Simulation summary

formula, symmetry, system, theory, remark, result
Co3Ni2AgIn2, R3m, on the lattice of Pd3Ni2AgIn2, PBEsol+DMFT, -, linear specific heat coefficient γ 188.88 mJ/(mol K²)
tetragonal FeCoIr6, No. 123, -, r2SCAN, -, energy above the convex hull 43 meV per atom; E_coh 6.54 eV atom⁻¹; DOS(E_F) 0.78 per eV per atom; bare electronic specific heat coefficient γ 14.64 mJ/(mol K²); crystallographic density D_x 19.25 g cm⁻³; spin-orbit-corrected formation energy per atom -0.032 eV atom⁻¹
tetragonal YPdAsP, No. 129, -, PBEsol+DMFT, -, linear specific heat coefficient γ 7.304 mJ/(mol K²)
"a-Fe–Ta–W (75 at.% Fe, 16 at.% Ta and 9 at.% W)", -, -, r2SCAN, a learned potential made the glass, S_vib at room temperature 3.82 k_B per atom; vibrational zero-point energy 34.0 meV per atom